Calculated properties

Compound & Space group & System & Functional & Result \\
\hline
V2MnO4 & I4_1/a, #88 & - & r²SCAN+U & bulk modulus B 175 GPa \\
LiCsCl2 & P4/nmm, #129 & - & r²SCAN+rVV10 & C11 36.0 GPa; C12 29.8 GPa; C13 6.2 GPa; C33 44.2 GPa; C44 4.4 GPa; C66 27.9 GPa \\
kappa-Ga2O3 & Pna21 & - & r²SCAN & average phonon frequency of the Ga atoms 239 cm-1; average phonon frequency of the O atoms 486 cm-1 \\
Al2Ni6Y3 & Im-3m, #229 & neutral V_Ni, nickel-rich environment & r²SCAN & E_form 1.75 eV \\